| Formula | Space group | System | Method | Remark | Result |
|---|---|---|---|---|---|
| Ge(SO3)2 | P21/c | self-trapped hole | DFT-r2SCAN | - | trapping energy 1.32 eV; level above valence band 3.11 eV; distortion energy 1.79 eV; hopping barrier 0.59 eV |
| mercury rhodium selenide (HgRh<sub>2</sub>Se<sub>4</sub>) | Fd-3m, cubic | self-trapped electron polaron | DFT-r2SCAN | no self-trapped carrier was found | trapping energy 0.00 eV |
| thoreaulite (Ta<sub>2</sub>SnO<sub>6</sub>) | - | hole trapped by its own lattice distortion | DFT-r2SCAN | - | trapping energy 0.38 eV; level above valence band 1.20 eV; distortion energy 0.82 eV; hopping barrier 0.12 eV |
| ordered Mg<sub>0.5</sub>Cd<sub>0.5</sub>Te | R3m, rhombohedral | hole trapped by its own lattice distortion | r²SCAN+rVV10 | no self-trapped carrier was found | trapping energy 0.00 eV |
| GaCdON | Pca2<sub>1</sub>, orthorhombic | hole trapped by its own lattice distortion | DFT-r2SCAN | no self-trapped carrier was found | trapping energy 0.00 eV |
| sodium praseodymium telluride (NaPrTe<sub>2</sub>) | Fd-3m, cubic | hole trapped by its own lattice distortion | r²SCAN+rVV10 | no self-trapped carrier was found | trapping energy 0.00 eV |
| SrCaNF | R3m | self-trapped hole | DFT-r2SCAN | - | trapping energy 0.49 eV; level above valence band 1.12 eV; distortion energy 0.63 eV |
| AgSrSF | P4/nmm, tetragonal | hole trapped by its own lattice distortion | DFT-r2SCAN | The perfect crystal gains by a distortion that a defect or a carrier set off in another calculation, so it is probably unstable at 0 K, and these numbers are for the undistorted form; no self-trapped carrier was found | trapping energy 0.00 eV |
| GeTa<sub>2</sub>O<sub>6</sub> | Cc, monoclinic | hole trapped by its own lattice distortion | DFT-r2SCAN | - | trapping energy 0.78 eV; level above valence band 1.85 eV; distortion energy 1.07 eV; hopping barrier 0.23 eV |
| Sn(IO3)4 | P-1 | self-trapped electron | r²SCAN+rVV10 | - | trapping energy 0.72 eV; level below conduction band 2.74 eV; distortion energy 2.02 eV; hopping barrier 0.72 eV |
| MgSr<sub>2</sub>TeO<sub>6</sub> | C2/m, monoclinic | self-trapped electron polaron | DFT-r2SCAN | - | trapping energy 0.31 eV; level below conduction band 1.88 eV; distortion energy 1.57 eV |
| RbDyO2 | R-3m | self-trapped hole | DFT-r2SCAN | - | trapping energy 0.49 eV; level above valence band 1.33 eV; distortion energy 0.84 eV |
| K<sub>2</sub>Rb<sub>2</sub>OI<sub>2</sub> | I4/mmm, tetragonal | hole trapped by its own lattice distortion | r²SCAN+rVV10 | - | trapping energy 0.33 eV |
| wurtzite indium monophosphide | - | hole trapped by its own lattice distortion | r²SCAN+rVV10 | no self-trapped carrier was found | trapping energy 0.00 eV |
| barium tetragermanate-type BaSi<sub>4</sub>O<sub>9</sub> | P321, trigonal | hole trapped by its own lattice distortion | DFT-r2SCAN | - | trapping energy 0.83 eV; level above valence band 2.32 eV; distortion energy 1.49 eV |
| thorium selenide (Th<sub>2</sub>Se<sub>5</sub>) | Pbcn, orthorhombic | self-trapped electron polaron | DFT-r2SCAN | no self-trapped carrier was found | trapping energy 0.00 eV |